MgZnIn [F-43m] by HSE06 -> volume of the conventional unit cell 266.1 Å³, number of formula units Z 4
Sc3In2AlN6 [P2/m] by r2SCAN -> volume of the conventional unit cell 136.4 Å³, number of atoms in the cell 12
Sr5In2Al3Sn [P-6m2] by r2SCAN -> volume of the conventional unit cell (Z = 1) 329.7 Å³
ReSeO6 [P6/mmm] by PBEsol -> volume of the conventional unit cell 352.4 Å³, number of formula units Z 3
WRuIrRh [F222] by MACE-MPA-0 (machine-learned potential) -> volume of the conventional unit cell 233.1 Å³, number of formula units Z 4
C8H20Br2N2 [P21/c] by r2SCAN+rVV10 -> volume of the conventional unit cell 541.4 Å³, number of formula units Z 2
WCrO6 [Pm] by PBE+D3(BJ) -> volume of the conventional unit cell 119.6 Å³, number of formula units Z 1
YIn2Al [P4/mmm] by optB88-vdW -> volume of the conventional unit cell (4 atoms) 94.14 Å³, volume per atom 23.53 Å³
Mo2O4(P2O7) [Pnma] by r2SCAN+U -> volume of the conventional unit cell (60 atoms) 850.2 Å³
Ta4Pt5Sn5 [I-4] by r2SCAN -> volume of the conventional unit cell (28 atoms) 601.2 Å³, volume per atom 21.47 Å³
HfZr2TaN4 [P2/m] by HSE06 -> volume of the conventional unit cell (8 atoms) 91.25 Å³, volume per atom 11.41 Å³
Pb3SiS8 [R-3m] by PET-OMAD-S (machine-learned potential) -> volume of the conventional unit cell (hexagonal axes) 838.0 Å³, number of formula units Z 3, volume per atom 23.28 Å³